r2SCAN meta-GGA predicts that W4Mn (space group I4/m) has an energy above hull (E_hull) of 136 meV per atom, an E_coh of 6.88 eV per atom, an electronic density of states at the Fermi level N(EF) of 0.87 per eV per atom, a γ_band of 10.30 mJ/(mol K²), a volumetric mass density of 17.1 g cm⁻³ and a ΔHf (incl. SOC) of 0.146 eV per atom. r2SCAN meta-GGA gives La3Ag2In2 (space group C2/m) an energy above hull (E_hull) of 40 meV per atom, an E_coh of 3.66 eV per atom, an electronic density of states at the Fermi level N(EF) of 0.62 per eV per atom, a γ_band of 10.15 mJ/(mol K²) and a volumetric mass density of 6.90 g cm⁻³. r2SCAN meta-GGA predicts that Mg2Ni3As (space group P63/mmc) has an energy above hull (E_hull) of 0.0 meV per atom, an E_coh of 3.76 eV per atom, an electronic density of states at the Fermi level N(EF) of 0.37 per eV per atom, a γ_band of 5.28 mJ/(mol K²) and a volumetric mass density of 6.20 g cm⁻³. r2SCAN meta-GGA gives LaMn2Rh3 (space group P6/mmm) an energy above hull (E_hull) of 78 meV per atom, an E_coh of 4.93 eV per atom, an electronic density of states at the Fermi level N(EF) of 0.61 per eV per atom, a γ_band of 8.64 mJ/(mol K²) and a volumetric mass density of 8.78 g cm⁻³. r2SCAN meta-GGA gives Ba4Ir (space group Fdd2) an energy above hull (E_hull) of 8 meV per atom, an E_coh of 3.26 eV per atom, an electronic density of states at the Fermi level N(EF) of 0.56 per eV per atom, a γ_band of 6.65 mJ/(mol K²), a volumetric mass density of 4.76 g cm⁻³ and a ΔHf (incl. SOC) of -0.178 eV per atom. r2SCAN meta-GGA predicts that AcThPt2 (space group R-3m) has an energy above hull (E_hull) of 0.0 meV per atom, an E_coh of 6.50 eV per atom, an electronic density of states at the Fermi level N(EF) of 0.37 per eV per atom, a γ_band of 3.48 mJ/(mol K²), a volumetric mass density of 12.65 g cm⁻³ and a ΔHf (incl. SOC) of -1.261 eV per atom. r2SCAN meta-GGA gives LaSi5 (space group C2/m) an energy above hull (E_hull) of 187 meV per atom, an E_coh of 4.71 eV per atom, an electronic density of states at the Fermi level N(EF) of 0.10 per eV per atom, a γ_band of 1.38 mJ/(mol K²) and a volumetric mass density of 3.69 g cm⁻³. r2SCAN meta-GGA predicts that Cr3Ni2N (space group P4132) has an energy above hull (E_hull) of 67 meV per atom, an E_coh of 4.31 eV per atom, an electronic density of states at the Fermi level N(EF) of 0.66 per eV per atom, a γ_band of 9.36 mJ/(mol K²) and a volumetric mass density of 7.38 g cm⁻³. r2SCAN meta-GGA predicts that Sc2CoCu2 (space group I4/mmm) has an energy above hull (E_hull) of 0.0 meV per atom, an E_coh of 4.39 eV per atom, an electronic density of states at the Fermi level N(EF) of 0.38 per eV per atom, a γ_band of 4.50 mJ/(mol K²) and a volumetric mass density of 6.05 g cm⁻³. r2SCAN meta-GGA predicts that Sc2ZrGa4 (space group I4/mmm) has an energy above hull (E_hull) of 86 meV per atom, an E_coh of 4.18 eV per atom, an electronic density of states at the Fermi level N(EF) of 0.63 per eV per atom, a γ_band of 10.36 mJ/(mol K²) and a volumetric mass density of 5.85 g cm⁻³. r2SCAN meta-GGA gives Sr3Rh3P2 (space group Pnma) an energy above hull (E_hull) of 42 meV per atom, an E_coh of 4.44 eV per atom, an electronic density of states at the Fermi level N(EF) of 0.35 per eV per atom, a γ_band of 6.56 mJ/(mol K²) and a volumetric mass density of 6.22 g cm⁻³. r2SCAN meta-GGA gives Sc3Ag2Zn9 (space group Immm) an energy above hull (E_hull) of 34 meV per atom, an E_coh of 2.49 eV per atom, an electronic density of states at the Fermi level N(EF) of 0.48 per eV per atom, a γ_band of 15.8 mJ/(mol K²) and a volumetric mass density of 6.73 g cm⁻³. r2SCAN meta-GGA gives TiTaNb14 (space group Cmmm) an energy above hull (E_hull) of 8 meV per atom, an E_coh of 6.41 eV per atom, an electronic density of states at the Fermi level N(EF) of 1.42 per eV per atom, a γ_band of 53.8 mJ/(mol K²), a volumetric mass density of 8.84 g cm⁻³ and a ΔHf (incl. SOC) of 0.006 eV per atom. r2SCAN meta-GGA predicts that La2AuIn3 (space group Pmm2) has an energy above hull (E_hull) of 25 meV per atom, an E_coh of 3.82 eV per atom, an electronic density of states at the Fermi level N(EF) of 0.63 per eV per atom, a γ_band of 8.94 mJ/(mol K²), a volumetric mass density of 8.30 g cm⁻³ and a ΔHf (incl. SOC) of -0.754 eV per atom. r2SCAN meta-GGA gives CaY3Ru2 (space group P4/mmm) an energy above hull (E_hull) of 25 meV per atom, an E_coh of 4.76 eV per atom, an electronic density of states at the Fermi level N(EF) of 0.59 per eV per atom, a γ_band of 8.34 mJ/(mol K²) and a volumetric mass density of 5.55 g cm⁻³. r2SCAN meta-GGA predicts that Ti3Fe2Ag (space group P4/mmm) has an energy above hull (E_hull) of 51 meV per atom, an E_coh of 4.50 eV per atom, an electronic density of states at the Fermi level N(EF) of 0.59 per eV per atom, a γ_band of 8.28 mJ/(mol K²) and a volumetric mass density of 6.84 g cm⁻³. r2SCAN meta-GGA predicts that TaCo2Pd (space group P4/mmm) has an energy above hull (E_hull) of 87 meV per atom, an E_coh of 5.52 eV per atom, an electronic density of states at the Fermi level N(EF) of 0.25 per eV per atom, a γ_band of 2.32 mJ/(mol K²), a volumetric mass density of 12.97 g cm⁻³ and a ΔHf (incl. SOC) of -0.147 eV per atom. r2SCAN meta-GGA gives Tl3RuBr2F6 (space group C2/m) an energy above hull (E_hull) of 77 meV per atom, an E_coh of 3.37 eV per atom, an electronic density of states at the Fermi level N(EF) of 0.20 per eV per atom, a γ_band of 5.6 mJ/(mol K²), a volumetric mass density of 5.51 g cm⁻³ and a ΔHf (incl. SOC) of -1.619 eV per atom. r2SCAN meta-GGA predicts that Ba2Pd4AgGa3 (space group P-4m2) has an energy above hull (E_hull) of 74 meV per atom, an E_coh of 3.81 eV per atom, an electronic density of states at the Fermi level N(EF) of 0.46 per eV per atom, a γ_band of 10.9 mJ/(mol K²) and a volumetric mass density of 7.84 g cm⁻³. r2SCAN meta-GGA predicts that CaRuGe2 (space group P21/m) has an energy above hull (E_hull) of 30 meV per atom, an E_coh of 4.57 eV per atom, an electronic density of states at the Fermi level N(EF) of 0.41 per eV per atom, a γ_band of 3.88 mJ/(mol K²) and a volumetric mass density of 6.01 g cm⁻³. r2SCAN meta-GGA gives IrPtGe2 (space group Pmn21) an energy above hull (E_hull) of 7 meV per atom, an E_coh of 5.59 eV per atom, an electronic density of states at the Fermi level N(EF) of 0.14 per eV per atom, a γ_band of 1.32 mJ/(mol K²), a volumetric mass density of 13.9 g cm⁻³ and a ΔHf (incl. SOC) of -0.421 eV per atom. r2SCAN meta-GGA predicts that LaCoAg (space group C2/m) has an energy above hull (E_hull) of 134 meV per atom, an E_coh of 3.89 eV per atom, an electronic density of states at the Fermi level N(EF) of 0.55 per eV per atom, a γ_band of 3.93 mJ/(mol K²) and a volumetric mass density of 7.78 g cm⁻³. r2SCAN meta-GGA gives Ti5SiSb2 (space group I4/mcm) an energy above hull (E_hull) of 0.0 meV per atom, an E_coh of 4.85 eV per atom, an electronic density of states at the Fermi level N(EF) of 0.79 per eV per atom, a γ_band of 14.96 mJ/(mol K²), a volumetric mass density of 6.14 g cm⁻³ and a ΔHf (incl. SOC) of -0.697 eV per atom. r2SCAN meta-GGA gives La4CuAg (space group P4/mmm) an energy above hull (E_hull) of 21 meV per atom, an E_coh of 3.87 eV per atom, an electronic density of states at the Fermi level N(EF) of 0.98 per eV per atom, a γ_band of 13.92 mJ/(mol K²) and a volumetric mass density of 6.65 g cm⁻³.